Fe₄Cd₃Ge (P4/mmm, No. 123)
functional: LDA
average DOS within approximately ±0.2 eV of the Fermi level: 0.909 states/eV per atom
spin polarization near the Fermi level: -61.29 %
maximum site-projected spin moment: 2.405 Bohr magnetons

Ni₆Zn₂C (Fm3̄m, No. 225)
functional: HSE06
average DOS within approximately ±0.2 eV of the Fermi level: 0.101 states/eV per atom

IrPd2 (I4/mmm)
functional: PBEsol+SOC
average DOS within approximately ±0.2 eV of the Fermi level: 1.696 states/eV per atom
average band velocity magnitude at EF: 2.824 10⁵ m/s

Ca₃Zn (Pnma, No. 62), (1 0 0) facet, t_film = 7.9 Å
functional: LDA
average DOS within approximately ±0.2 eV of the Fermi level: 0.917 states/eV per atom

In3N2As (I4/mmm)
functional: PBEsol
average DOS within approximately ±0.2 eV of the Fermi level: 0.275 states/eV per atom

VRu₂ (Immm, No. 71), +1.6% biaxial (100) strain at constant perpendicular cell length
functional: r2SCAN
average DOS within approximately ±0.2 eV of the Fermi level: 1.329 states/eV per atom
average band velocity magnitude at EF: 3.297 10⁵ m/s
strain energy per atom: 13.28 meV atom⁻¹
mean in-plane stress (negative in compression): 9.534 GPa

Ta3Se (Pm-3n)
functional: r2SCAN
average DOS within approximately ±0.2 eV of the Fermi level: 0.469 states/eV per atom

WNi₇ (Fm3̄m, No. 225), under uniaxial strain of +2.4% in the [111] direction, other dimensions fixed
functional: r2SCAN
average DOS within approximately ±0.2 eV of the Fermi level: 0.863 states/eV per atom
spin polarization near the Fermi level: -43.29 %